CdTi2C (R-3m) by DFT (PBEsol) -> optical reflectivity at a wavelength of 589 nm 47.19 %, 589 nm refractive index 2.688, Im(ñ) at 589 nm 2.599, 193 nm refractive index 1.051, Im(ñ) at 193 nm 2.334
Ag3GeS4 (Pmn21, no. 31), uniaxial strain ε = +1% along [001] by r2SCAN meta-GGA -> optical reflectivity at a wavelength of 589 nm 13.11 %, 589 nm refractive index 2.116, Im(ñ) at 589 nm 0.178, 193 nm refractive index 2.264, Im(ñ) at 193 nm 1.373
Ru2BiO6 (P-31m), +3% biaxial strain in the (0001) plane by OFR2 -> optical reflectivity at a wavelength of 589 nm 23.78 %, 589 nm refractive index 2.585, Im(ñ) at 589 nm 0.845, 193 nm refractive index 2.096, Im(ñ) at 193 nm 1.647
Ga4N2PAs (Pmm2, no. 25) by SG4 -> optical reflectivity at a wavelength of 589 nm 31.39 %, 589 nm refractive index 3.137, Im(ñ) at 589 nm 1.084, 193 nm refractive index 1.612, Im(ñ) at 193 nm 1.933
Hg2CuBSe4 (I-4, no. 82) by DFT (PBEsol) -> optical reflectivity at a wavelength of 589 nm 40.26 %, 589 nm refractive index 3.499, Im(ñ) at 589 nm 1.786, 193 nm refractive index 1.766, Im(ñ) at 193 nm 1.788
Ni2ZrAs2 (I4/mmm, no. 139) by MS-PBEl -> optical reflectivity at a wavelength of 589 nm 53.18 %, 589 nm refractive index 2.929, Im(ñ) at 589 nm 3.097, 193 nm refractive index 1.836, Im(ñ) at 193 nm 2.166
ordered Mg0.5Zn0.5GaAlO4 (Imm2, no. 44), (001) biaxial strain, ε = -1.5% by G0W0+BSE -> optical reflectivity at a wavelength of 589 nm 8.991 %, 589 nm refractive index 1.857
SnCu2Zr (P63/mmc, no. 194) by r2SCAN meta-GGA -> optical reflectivity at a wavelength of 589 nm 52.78 %, 589 nm refractive index 4.617, Im(ñ) at 589 nm 2.749, 193 nm refractive index 1.429, Im(ñ) at 193 nm 2.371
SnPbIn2Rb2 (P4mm, no. 99) by DFT-LDA (remark: doubtful) -> optical reflectivity at a wavelength of 589 nm 45.07 %, Im(ñ) at 589 nm 2.250
Ni4Rh5Zn (P4/mmm) by DFT (PBEsol) -> optical reflectivity at a wavelength of 589 nm 72.80 %, 193 nm refractive index 1.069
Al2NP (R3m, no. 160), (10-10) biaxial strain, ε = +1.6% by DFT-LDA -> optical reflectivity at a wavelength of 589 nm 25.08 %, 589 nm refractive index 2.994, Im(ñ) at 589 nm 0.181, 193 nm refractive index 2.150, Im(ñ) at 193 nm 2.243
Rb2TeO2F4 (I4/m, no. 87), uniaxial strain ε = -2.25% along [100] by r2SCAN meta-GGA -> optical reflectivity at a wavelength of 589 nm 4.575 %, 589 nm refractive index 1.544, Im(ñ) at 589 nm 0.000, 193 nm refractive index 1.891
AlIn2Sb2As (P3m1, no. 156) by r2SCAN meta-GGA -> optical reflectivity at a wavelength of 589 nm 40.46 %, 589 nm refractive index 4.185, Im(ñ) at 589 nm 1.110, 193 nm refractive index 0.902, Im(ñ) at 193 nm 2.256
Ni2PdSi2 (I4/mmm, no. 139), at a pressure of 2 GPa by DFT (PBEsol) -> optical reflectivity at a wavelength of 589 nm 59.57 %, 589 nm refractive index 2.888, Im(ñ) at 589 nm 3.668, 193 nm refractive index 1.702, Im(ñ) at 193 nm 2.088
Nb2MoWSe8 (Pm), +2% biaxial strain in the (001) plane by rev-vdW-DF2 -> optical reflectivity at a wavelength of 589 nm 41.27 %, 589 nm refractive index 4.405, Im(ñ) at 589 nm 0.886, 193 nm refractive index 1.344, Im(ñ) at 193 nm 2.140
SnInCu6 (P-6m2, no. 187), fixed Ag6InSn cell by DFT (PBEsol) -> optical reflectivity at a wavelength of 589 nm 70.72 %, 589 nm refractive index 1.491, Im(ñ) at 589 nm 3.763, 193 nm refractive index 0.763, Im(ñ) at 193 nm 1.765
ScAl2Ga6 (P6/mmm) by LAK -> optical reflectivity at a wavelength of 589 nm 82.45 %, 589 nm refractive index 2.356, Im(ñ) at 589 nm 6.515, 193 nm refractive index 0.274, Im(ñ) at 193 nm 2.368
ζ′-SnAu5, strained +4.5% in shear between [0001] and [1-100] by revTPSS -> optical reflectivity at a wavelength of 589 nm 70.56 %, 589 nm refractive index 1.739, Im(ñ) at 589 nm 4.016, 193 nm refractive index 1.563, Im(ñ) at 193 nm 1.685
CuPd2Pt3 (P-3m1, no. 164), at a pressure of 3 GPa by r2SCAN meta-GGA -> optical reflectivity at a wavelength of 589 nm 72.81 %, 589 nm refractive index 1.986, Im(ñ) at 589 nm 4.505, 193 nm refractive index 1.293, Im(ñ) at 193 nm 1.475
Sr2Ag2AsBi (P3m1) by WC -> optical reflectivity at a wavelength of 589 nm 57.50 %, 589 nm refractive index 5.055, Im(ñ) at 589 nm 3.303, 193 nm refractive index 1.229, Im(ñ) at 193 nm 1.852
Ti2NbSi3C6 (P3m1, no. 156) by DFT (PBEsol) -> optical reflectivity at a wavelength of 589 nm 40.13 %, 589 nm refractive index 3.987, Im(ñ) at 589 nm 1.330, 193 nm refractive index 2.058, Im(ñ) at 193 nm 1.736
Bi2SnNi (P3m1, no. 156) by r2SCAN meta-GGA -> optical reflectivity at a wavelength of 589 nm 53.06 %, 589 nm refractive index 2.600, Im(ñ) at 589 nm 3.033, 193 nm refractive index 0.919, Im(ñ) at 193 nm 1.781
Cr2CN (P-6m2, no. 187), 1/1 superlattice by r2SCAN meta-GGA -> optical reflectivity at a wavelength of 589 nm 63.34 %, 589 nm refractive index 3.744, 193 nm refractive index 2.350, Im(ñ) at 193 nm 2.401
W2C (P-31m), +2% biaxial strain in the (11-20) plane by DFT (PBEsol) (remark: doubtful: two programs disagree under PBEsol) -> optical reflectivity at a wavelength of 589 nm 49.25 %, Im(ñ) at 589 nm 2.734, Im(ñ) at 193 nm 2.158